Simulation summary

Formula  Space group  Theory  Remark  Result
NbS₂ICl  Cm  r²SCAN+rVV10  -  net magnetic moment 0.00 μB/formula unit
TaMoCo₅Pt  P4/mmm  r2SCAN  another spin order may be lower  net moment 1.98 μB/formula unit
LuPt₂CdSb₂  P4̄m2  r2SCAN  -  total magnetic moment 0.00 μB/formula unit
FeSbS₂Te₂  P6̄m2  rev-vdW-DF2  another spin order may be lower  total magnetic moment 1.34 μB/formula unit
La₃ZnAlS₇  P6₃  r2SCAN  -  magnetic moment per formula unit 0.00 μB
RbMn₄AsSe₃  Cmcm  r²SCAN+rVV10  -  net magnetic moment 0.00 μB/formula unit
MnRu₂Ga  R3̄m  rev-vdW-DF2  -  total magnetic moment 0.00 μB/formula unit
Y2NbPt3Ge4  P-4m2  r2SCAN  -  total spin moment per formula unit 0.00 μB
beta-tungsten oxide (W₁₀O₂₉)  -  PBE+D3  D3 may have made this false  net moment 0.00 μB/formula unit
Sc₂TiNbAg₄  Pmm2  PBEsol  another spin order may be lower  net magnetic moment 1.36 μB per formula unit
Hf₆Zr₂Mn  P6̄2m  r2SCAN  -  total magnetic moment 0.00 μB per formula unit
Cs₃Rb(TeO₃)₂  P321  r²SCAN+rVV10  -  magnetic moment 0.00 μB per formula unit
GaAl₂N₃  Cmc2₁  r2SCAN  -  magnetic moment per formula unit 0.00 μB
NiZrSnO₆  P2₁/c  r²SCAN+U+rVV10  the magnetic order is undecided  magnetic moment 1.00 μB/formula unit
LuTa₄Re₃Os₂  R3̄m  r2SCAN  -  M_tot per f.u. 0.00 μB
Co₂FeNi₆  P1̄  PBEsol  another spin order may be lower  M_tot per f.u. 9.74 μB
CrPt₂Al  P4/mmm  r²SCAN+SOC  -  magnetic moment 0.00 μB/formula unit
TlHClF  Ima2  HSE06+D3  -  net moment per formula unit 0.00 μB
TaMnFe₄  F4̄3m  r2SCAN  -  total magnetic moment 11.88 μB/formula unit
V₂MnSn₅Si  C2  PBEsol  another spin order may be lower  net moment per formula unit 1.14 μB
Pd₆NiBi  P4/mmm  OFR2  another spin order may be lower  net magnetic moment 1.59 μB per formula unit
La₂NiAlO₆  R3̄  PBEsol+SOC  another spin order may be lower  magnetic moment 1.00 μB per formula unit
ZrW₂N₄  Pmc2₁  r2SCAN  -  magnetic moment 0.00 μB per formula unit
dittmarite-type KMgPO₄·H₂O  -  r²SCAN+rVV10  -  net magnetic moment 0.00 μB per formula unit
MnFe₃B₄  C2/c  PBEsol  another spin order may be lower  total magnetic moment 5.18 μB per formula unit
Ag₂Te  Pn3̄m  PBE  -  total spin moment 0.00 μB/formula unit
GeHCl3  P21/c  r²SCAN+D4  -  net magnetic moment 0.00 μB/formula unit
CeYC₂Br₂  Cm  r²SCAN+rVV10  -  total spin moment 1.0 μB per formula unit
IrCo₂Ni  P3m1  LAK  another spin order may be lower  total spin moment per formula unit 5.31 μB
CoRu2Sb  P4/mmm  LDA  not the ground state  net magnetic moment 1.24 μB per formula unit
LiFeSb₂O₇  C2  PBE+U  -  magnetic moment per formula unit 0.00 μB
NaIn5S8  R-3m  r²SCAN+rVV10  -  net magnetic moment 0.00 μB/formula unit